Simulation summary

With PBEsol+DMFT, we obtain for the FeCu2Al4(0001) surface (R-3m, No. 166) (6.6 Å film) an electronic heat capacity coefficient of 8.813 mJ/(mol K²). With DFT-r2SCAN, we obtain for Ti8Sn2Sb (C2/m) an energy above the hull (EAH) of 47 meV per atom, a cohesive energy per atom of 4.58 eV atom⁻¹, a total density of states (TDOS) at E_F of 0.56 per eV per atom, an unenhanced Sommerfeld coefficient γ of 14.5 mJ/(mol K²), a ρ_calc of 6.12 g/cc and a formation enthalpy with spin-orbit coupling of -0.353 eV atom⁻¹.